[Boltzmann equation in r2SCAN] KLaSn2Te2O12 (space group P312, no. 149), temperature: 300: mean lattice thermal conductivity at 300 K by the Boltzmann equation in r2SCAN = 3.98 W/(m K), lattice thermal conductivity in r2SCAN at 300 K in the worst direction = 0.89 W/(m K), ratio of the lattice thermal conductivity in r2SCAN at 300 K in the best direction to that in the worst = 6.2, mean width of the phonons, as a share of their frequency, in r2SCAN at 300 K = 1.3 %, share of the lattice thermal conductivity that is tunnelling between modes at 300 K by the Boltzmann equation in r2SCAN = 4.97 %